First-principles data

| Compound | Space group | Functional | Quadrupole coupling size (Sb) [MHz] | Highest NQR line (Sb) [MHz] |
|---|---|---|---|---|
| Ca2 Pt2 Sb1 | C2/c | r²SCAN | 133 | 36.8 |